Q: What does r²SCAN give for Ga2PdO3 (Pm, No. 6) (remark: the magnetic order is undecided)?
A: The net magnetic moment is 0.13 μB/formula unit.

Q: What does r²SCAN give for Hf5ScN4 (C2/m, No. 12)?
A: The total spin moment per formula unit is 0.00 μB.

Task: estimate the r²SCAN result for Ti2NbHfO8 (Pmmm, No. 47).
Answer: magnetic moment per formula unit 0.35 μB

Q: What does r2SCAN+rVV10 give for HfGe2O6 (C2/c)?
A: The magnetic moment is 0.00 μB/formula unit.

Q: What does r2SCAN+D4 give for ArAs2 (P63/mmc, No. 194)?
A: The net magnetic moment is 0.00 μB per formula unit.

Q: What does OFR2 give for Co3Fe2Mn (P4/mmm, No. 123)?
A: The total magnetic moment per formula unit is 13.85 μB.

Q: What does r²SCAN give for YGd2N3 (P-3m1, No. 164)?
A: The net moment per formula unit is 14.00 μB.

Task: estimate the r²SCAN result for AgNa2SiO4 (C2/c, No. 15).
Answer: net magnetic moment 0.00 μB/formula unit

Task: estimate the r2SCAN+U+rVV10 result for MnSrCl5 (C2/c, No. 15).
Answer: total spin moment 0.00 μB/formula unit

Task: estimate the r2SCAN+U result for UO2Cl2 (R-3, No. 148).
Answer: net magnetic moment 0.00 μB per formula unit

Q: What does rev-vdW-DF2 give for VMoHfS6 (P312, No. 149)?
A: The net magnetic moment is 0.47 μB/formula unit.

Q: What does r2SCAN+U give for CoCs2SiO4 (Cmc21, No. 36)?
A: The magnetic moment is 0.00 μB/formula unit.